Zr3Co3Ga in Cmcm, No. 63 by r2SCAN meta-GGA => colour CIELAB (L*) 81, colour CIELAB (a*) -3, colour CIELAB (b*) 3, colour CIELAB (C*) 4
ZrPd5As in P4/mmm, No. 123 by r2SCAN meta-GGA => colour CIELAB (L*) 81, colour CIELAB (a*) -1, colour CIELAB (b*) 6, colour CIELAB (C*) 6